Simulation summary

According to r²SCAN+rVV10, Na₄MnPu₃Se₈ (R3̄m, no. 166) has a N(EF) of 0.55 per eV per atom.